## GdCo2SiC (Cmcm)
r2SCAN results
net magnetization: 0.0 Bohr magnetons per atom

## hcp Dy (P6_3/mmc)
r2SCAN results
remark: 4f moments left out
net magnetization: 0.6 Bohr magnetons per atom
lab value: saturation moment per atom = 10.2 μB (extrapolated to 0 K)

## calcium zinc germanide Ca2Zn6Ge3 (P-62m)
r2SCAN results
net magnetization: 0.0 Bohr magnetons per atom

## FrMn(HSO4)(SO4)·2H2O (P1)
r2SCAN+U results
net magnetization: 0.3 Bohr magnetons per atom